DFT results

Calculations on Y4CNS2 (P2/m) (+0.8% biaxial strain in the (001) plane) with LDA yield a density of electronic states g(E) within roughly 0.2 eV on either side of the Fermi level of 0.222 states/eV per atom.
Calculations on the (110) surface of GaRh2Mn (Fm-3m) (8.4 Å film) with HISS yield a density of electronic states g(E) within roughly 0.2 eV on either side of the Fermi level of 0.194 states/eV per atom, a spin polarization ratio near the Fermi energy of -42.89 % and a maximum local spin moment of 4.473 μB.
With LDA, we obtain for eta-Sn4Au (Ccce) (-0.8% biaxial strain in the (010) plane) a density of electronic states g(E) within roughly 0.2 eV on either side of the Fermi level of 0.446 states/eV per atom.
Calculations on Ga2Hf5C3 (R-3m) with mBEEF yield a density of electronic states g(E) within roughly 0.2 eV on either side of the Fermi level of 0.253 states/eV per atom.
Calculations on the (100) surface of TiIn (Pmma) (9.7 Å film) with r²SCAN+SOC yield a density of electronic states g(E) within roughly 0.2 eV on either side of the Fermi level of 1.292 states/eV per atom.
Calculations on ZnPdCoCa2 (Imm2) with optPBE-vdW yield a density of electronic states g(E) within roughly 0.2 eV on either side of the Fermi level of 0.611 states/eV per atom and a maximum local spin moment of 0.002 μB.
Calculations on ordered Hf1.5Ti0.5N (Amm2) (+1% biaxial strain in the (001) plane, other dimensions held) with r2SCAN yield a density of electronic states g(E) within roughly 0.2 eV on either side of the Fermi level of 0.428 states/eV per atom, an energy relative to the unstrained structure of 4.515 meV atom⁻¹ and a ⟨σ∥⟩ (tension positive) of 5.046 GPa.
Calculations on Si3Se4 (C2/m) (on the lattice of Ge3Se4) with PBEsol yield a density of electronic states g(E) within roughly 0.2 eV on either side of the Fermi level of 0.338 states/eV per atom.